Calculated properties

| compound | symmetry | theory | remark | result |
|---|---|---|---|---|
| CuZn2AlTe4 | I-42m | r2SCAN+rVV10 | - | unit cell volume (Z = 2) 441.0 Å³ |
| Mg3Hf2Ta2S8 | P1 | DFT-r2SCAN | - | unit cell volume (15 atoms) 262.0 Å³; volume per atom 17.47 Å³ |
| Zr7C3N4 | C2/m | MACE-MPA-0 (machine-learned potential) | - | unit cell volume (28 atoms) 351.2 Å³ |
| Ba3MoO6 | C2/m | DFT-HSE06 | - | unit cell volume 334.7 Å³; number of formula units Z 2 |
| YAgAuIn | I-4m2 | DFT (LDA) | - | unit cell volume 156.2 Å³; number of formula units Z 2 |
| BaMgYTaO6 | F-43m | DFT-r2SCAN | - | unit cell volume (40 atoms) 507.7 Å³; volume per atom 12.69 Å³ |
| Sn3SSeTe | Imm2 | DFT-PBE | - | unit cell volume 345.1 Å³; number of atoms in the cell 12 |
| C4N5S3 | P-1 | rVV10 | - | unit cell volume 325.2 Å³; number of atoms in the cell 24 |
| NaAgBi2Te4 | P2/m | r2SCAN+rVV10 | - | unit cell volume 243.5 Å³; number of formula units Z 1 |
| ZrNbRu2 | P4/mmm | DFT-PBEsol | - | unit cell volume (Z = 1) 64.64 Å³ |
| Li2MgIr | F-43m | DFT-r2SCAN | - | unit cell volume (16 atoms) 233.6 Å³ |
| NiCu2 | P-3m1 | DFT-PBEsol | - | unit cell volume (Z = 1) 32.98 Å³; volume per atom 10.99 Å³ |
| TiO2-II | - | rigid-ion Morse (force field) | - | unit cell volume 124.9 Å³; number of formula units Z 4; volume per atom 10.41 Å³ |
| Cu3Ni4NbO12 | Im-3 | r2SCAN+U | - | unit cell volume (40 atoms) 364.0 Å³; volume per atom 9.100 Å³ |
| Mn7Ge2Si | I4/mmm | DFT-r2SCAN | - | unit cell volume (20 atoms) 271.0 Å³ |
| CsRbV2N4 | F-43m | DFT-HSE06 | - | unit cell volume 558.8 Å³; number of atoms in the cell 32; volume per atom 17.46 Å³ |
| NpI3 | P63/m | PET-OMat-S (machine-learned potential) | not the ground state | unit cell volume (8 atoms) 316.4 Å³; volume per atom 39.55 Å³ |
| CaF2-type CoSi2 | - | r2SCAN+rVV10 | - | unit cell volume 149.5 Å³; number of atoms in the cell 12 |
| orthorhombic Cu3Ge | - | DFT-PBEsol | - | unit cell volume 98.71 Å³; number of atoms in the cell 8 |
| cubic SrF2 | Fm-3m | r2SCAN+rVV10 | - | unit cell volume 192.5 Å³; number of formula units Z 4; volume per atom 16.04 Å³ |
| WNiCu2 | P4mm | r2SCAN+rVV10 | - | unit cell volume 48.74 Å³; number of formula units Z 1 |
| Li2Sc(HPO4)(PO4) | P21 | DFT-r2SCAN | - | unit cell volume (Z = 2) 296.0 Å³; volume per atom 10.57 Å³ |
| BaZnC2O6 | R-3m | DFT-PBEsol | - | unit cell volume (hexagonal axes, Z = 3) 363.6 Å³ |
| La2Cu2GeSn | P-6m2 | SevenNet-l3i5 (machine-learned potential) | - | unit cell volume 142.0 Å³; number of atoms in the cell 6 |
| Ca2LaNbO6 | C2/m | DFT-r2SCAN | - | unit cell volume (20 atoms) 286.2 Å³ |
| Sc7Nb2B6O6 | P-3m1 | DFT-r2SCAN | - | unit cell volume (21 atoms) 216.9 Å³ |
| Na2BeSiSe4 | I-42m | DFT-r2SCAN | - | unit cell volume (Z = 2) 343.4 Å³; volume per atom 21.46 Å³ |
| AlB3Sb4 | Imm2 | PBE+D3(BJ) | - | unit cell volume (16 atoms) 365.2 Å³; volume per atom 22.83 Å³ |
| HfW2O8 | P-3m1 | PET-OMAD-S+D3(BJ) (machine-learned potential) | - | unit cell volume (Z = 1) 172.3 Å³ |
| Ti2Ta2Ru3Cu | R3m | MACE-MPA-0 (machine-learned potential) | - | unit cell volume (hexagonal axes) 364.2 Å³; number of formula units Z 3; volume per atom 15.17 Å³ |
| PtPdF8 | C2 | DFT-PBE | - | unit cell volume (Z = 2) 273.0 Å³ |
| gamma-TeO2 | P212121 | DFT-HSE06 | - | unit cell volume 197.5 Å³; number of atoms in the cell 12 |